DFT results

## orthorhombic TiZnZr4 [Cmmm]
r2SCAN results
hull distance: 50 meV atom⁻¹
cohesive energy E_c: 4.88 eV/atom
D(E_F): 0.84 per eV per atom
bare electronic specific heat coefficient γ: 11.88 mJ/(mol K²)
D_calc: 6.31 g/cc

## Sc3GeN2 [P63/mmc], at: M
r2SCAN, harmonic, at constant volume results
lattice specific heat at 298 K in the harmonic approximation (r2SCAN): 121.2 J/(mol K)

## glassy Ge0.43Te0.38Se0.19
r2SCAN+rVV10 results
remark: a learned potential made the glass
vibrational entropy at room temperature: 5.28 k_B per atom
zero point energy E_ZP: 22.9 meV atom⁻¹

## ZrCrAs2 [P-3m1]
r2SCAN results
hull distance: 15 meV atom⁻¹
cohesive energy E_c: 4.58 eV/atom
D(E_F): 0.38 per eV per atom
bare electronic specific heat coefficient γ: 3.56 mJ/(mol K²)
D_calc: 6.48 g/cc

## trigonal Co3IrNi2 [P3m1]
PBEsol+DMFT results
linear specific heat coefficient γ: 84.30 mJ/(mol K²)

## α-ThSi2-type lanthanum digermanide (LaGe2) [I41/amd]
r2SCAN results
hull distance: 16 meV atom⁻¹
cohesive energy E_c: 4.64 eV/atom
D(E_F): 0.39 per eV per atom
bare electronic specific heat coefficient γ: 2.76 mJ/(mol K²)
D_calc: 6.52 g/cc
experimental value: density 7.059 g/cm³ (α-ThSi2 type, pycnometric); LaGe2 (phase not stated): Sommerfeld coefficient 3.9 mJ/(mol K²) (specific heat)

## Ca2IrZn2 [C2/m]
r2SCAN results
hull distance: 32 meV atom⁻¹
cohesive energy E_c: 3.25 eV/atom
D(E_F): 0.43 per eV per atom
bare electronic specific heat coefficient γ: 5.05 mJ/(mol K²)
D_calc: 5.98 g/cc
ΔE_f with SOC: -0.388 eV/atom

## cubic CoGaSn [F-43m]
r2SCAN results
hull distance: 127 meV atom⁻¹
cohesive energy E_c: 3.61 eV/atom
D(E_F): 0.64 per eV per atom
bare electronic specific heat coefficient γ: 4.53 mJ/(mol K²)
D_calc: 8.09 g/cc
ΔE_f with SOC: 0.002 eV/atom